DFT results

1. YFI$_{2}$ (space group P6$_{3}$/mmc), +1.5% biaxial strain in the (11-20) plane: vdW-DF strain energy E$_{s}$ 1.732 meV atom⁻¹, mean in-plane stress σ$_{∥}$ (positive = tensile) 0.623 GPa
2. Mg$_{4}$Au$_{3}$Sn (space group R-3m), 119Sn Mössbauer spectrum: r2SCAN meta-GGA δ$_{IS}$ (Sn, rel. to CaSnO$_{3}$ or SnO$_{2}$) 2.29 mm/s, ΔE$_{Q}$(Sn) -0.21 mm/s, EFG V$_{zz}$ (Sn) 2.48 ×10²¹ V/m², tin electric field gradient (EFG) asymmetry parameter 0.00
3. MgIr$_{4}$Ga$_{3}$ (space group P4/mmm): r2SCAN meta-GGA stiffness matrix element C$_{11}$ 381 GPa, stiffness matrix element C$_{12}$ 150 GPa, stiffness matrix element C$_{13}$ 157 GPa, stiffness matrix element C$_{33}$ 357 GPa, stiffness matrix element C$_{44}$ 113 GPa, stiffness matrix element C$_{66}$ 106 GPa
4. HfTiSi (space group I4/mmm): DFT (PBEsol) lowest zone-centre optic mode frequency (negative when imaginary) 105.9 1/cm, phonon-limited in-plane resistivity ρ$_{ab}$ at room temperature 31.99 micro-ohm cm, phonon-limited electrical resistivity ρ$_{c}$ at room temperature 32.65 micro-ohm cm, electron-phonon mass enhancement parameter λ 0.511, electron mean free path λ (300 K) 3.769 nm
5. HfZrTa2Ge2 (space group I4mm): MS0 density of states within about 0.2 eV of the Fermi energy 0.447 states/eV per atom
6. Hf$_{2}$Pd$_{2}$AlSb (space group I-42d), C$_{\mathrm{Sb}}$: HSE06 hybrid DFT (0/-1) defect level above the top of the valence band 0.05 eV, (0/-1) defect level below the bottom of the conduction band 0.64 eV
7. Ag$_{2}$HgSnS$_{2}$Se$_{2}$ (space group Fmm2): HISS+SOC average volume per atom 26.1 Å³/atom
8. R-3 Ba2BiSbO6(10-14) on C2/m BaBiO3(10-1): r²SCAN+rVV10 separation work 1.84 J/m², shortest film–substrate distance 2.00 angstrom, dipole potential step across the interface 0.0817 eV
9. KAl(SeO$_{4}$)$_{2}$ (space group P-3): r2SCAN meta-GGA G-modulus 25.9 GPa, elastic modulus 59.4 GPa, Poisson's ratio σ 0.15, volumetric mass density 3.44 g cm⁻³, bulk modulus of elasticity 22.9 GPa, universal anisotropy index A^U 2.2
10. BaSrSc$_{4}$O$_{8}$ (space group P-31m): SG4 (remark: doubtful) directionally averaged hole effective mass (harmonic mean) 2.905 m_e
11. YPb3 (space group Pm-3m), (110) surface: r2SCAN meta-GGA surface energy γ 0.46 J/m²
12. CrSiF$_{6}$·4H$_{2}$O (space group P2$_{1}$/c): r²SCAN+U+rVV10 mean on-site force constant Φ$_{ii}$ of Cr 249 N/m, mean on-site force constant Φ$_{ii}$ of H 274 N/m, mean on-site force constant Φ$_{ii}$ of Si 626 N/m, mean on-site force constant Φ$_{ii}$ of O 602 N/m, mean on-site force constant Φ$_{ii}$ of F 176 N/m
13. Sn$_{4}$HfS$_{4}$Se$_{6}$ (space group P3m1), on the lattice of Sn4GeS4Se6: HSE06+D3(BJ) calculated smallest valence-to-conduction band gap at the same k-point 1.767 eV
14. Co(SO$_{4}$)$_{2}$ (space group C2/m): HSE06 hybrid DFT calculated direct gap E$_{g}$^dir 2.44 eV
15. MgGeP2 (space group I-42d), +0.8% uniaxial strain along [001]: r2SCAN meta-GGA (remark: without LO-TO splitting) ω$_{max}$(Γ) 389 1/cm
16. Ba$_{3}$Bi$_{2}$Te$_{2}$S$_{4}$ (space group R-3m): r²SCAN+rVV10 and r²SCAN peak center of the strongest Raman line 104 1/cm, percentage contribution of the strongest mode to the total integrated Raman intensity 70, Raman scattering efficiency of the most intense mode 19000 ×10⁻⁹ per cm per sr, Raman scattering efficiency dS/dΩ summed over all modes 28000 ×10⁻⁹ per cm per sr, average electronic contribution to the dielectric constant 8.63
17. Sr$_{6}$Mg$_{5}$In (space group Cmmm): r2SCAN meta-GGA ΔE$_{f}$ -0.14 eV atom⁻¹
18. Na$_{3}$PuO$_{4}$ (space group Cmmm): r2SCAN meta-GGA ΔE$_{f}$ -2.41 eV atom⁻¹
19. Be2SnSiAs4 (space group I-4): r2SCAN meta-GGA stiffness matrix element C$_{11}$ 128 GPa, stiffness matrix element C$_{12}$ 49.4 GPa, stiffness matrix element C$_{13}$ 48.3 GPa, stiffness matrix element C$_{33}$ 127 GPa, stiffness matrix element C$_{44}$ 64.7 GPa, stiffness matrix element C$_{66}$ 66.3 GPa
20. Y5AuTe4 (space group I4/m), (001) surface, 9.1 Å film: r2SCAN meta-GGA density of states within about 0.2 eV of the Fermi energy 0.593 states/eV per atom
21. YScPdGa (space group Amm2): r2SCAN meta-GGA EFG V$_{zz}$ (Pd) 15.0 ×10²¹ V/m², palladium electric field gradient (EFG) asymmetry parameter 0.15, modulus of the palladium nuclear quadrupole coupling e²Qq/h 239 MHz, highest pure quadrupole resonance frequency of palladium 71.4 MHz, EFG V$_{zz}$ (Ga) 8.00 ×10²¹ V/m², gallium electric field gradient (EFG) asymmetry parameter 0.03
22. Hg2Zn2SeTe3 (space group P-4m2), In substituting for Zn, 1 in 8: r2SCAN meta-GGA lattice parameter along the a axis 4.435 angstrom, lattice parameter c 12.60 angstrom, mean distance between the dopant and its 4 nearest neighbours 2.783 angstrom, change in average atomic volume 2.428 %
23. Lu2MgS4 (space group Fd-3m): TASK calculated direct–fundamental bandgap difference (TASK) 0.00 eV
24. RaAc$_{2}$PtO$_{5}$ (space group P4/mbm): r2SCAN meta-GGA E(VB) − E(VB−1) 0.00 eV
25. NbCu$_{7}$ (space group Fm-3m): r2SCAN meta-GGA elastic stiffness c44 88.69 GPa, largest local magnetic moment (spin contribution) 1.045 μB, polycrystalline Poisson's ratio ν (Hill average) 0.326, longitudinal sound speed in the polycrystalline material 5.128 km s⁻¹, polycrystalline transverse sound velocity 2.606 km s⁻¹, θ$_{D}$^el 373.4 K
26. cubic rubidium nickel trifluoride (space group Pm-3m): r²SCAN+U dE_g/dP 10.4 meV/GPa, calculated hydrostatic deformation potential of the gap (dE_g/dlnV) -0.89 eV, calculated dE_g^dir/d ln V -1.33 eV, d ln μ/d ln V of the magnetic moment μ 0.05, bulk modulus of elasticity 84.7 GPa
27. NaNpTaO6 (space group P-31c): r²SCAN+U ⟨q$_{Bader}$⟩(Na) 0.91 e, ⟨q$_{Bader}$⟩(Np) 2.83 e, ⟨q$_{Bader}$⟩(Ta) 2.96 e, ⟨q$_{Bader}$⟩(O) -1.12 e
28. CaAu$_{2}$Bi$_{2}$ (space group P2$_{1}$/m): r²SCAN+rVV10 absorption cross section per particle volume (C$_{abs}$/V) for a small sphere immersed in water, 400 to 700 nm 14 μm²/μm³, absorption cross section per particle volume (C$_{abs}$/V) for a small sphere immersed in water, 700 to 1350 nm 4.1 μm²/μm³
29. CdZnSSe (space group P-4m2): N12 (remark: without LO-TO splitting) ω$_{max}$(Γ) 297 1/cm
30. CaSc2O4 (space group Cmcm), F on O's site, site 4c at 0 0.45 0.25: r²SCAN with HSE06 band edges (remark: further charges may be stable) unpaired electron count at charge +1 0.00, unpaired electron count at charge 0 1
31. CuAuI$_{2}$ (space group Pm): r²SCAN+rVV10 average volume per atom 29.2 Å³/atom
32. SrAu2Al2 (space group P4/nmm), (112) surface, ending in AuAl over Sr2Au2Al2: r2SCAN meta-GGA shift of the outer Au atoms toward the vacuum, relative to the slab midplane -0.45 angstrom, shift of the outer Al atoms toward the vacuum, relative to the slab midplane -0.05 angstrom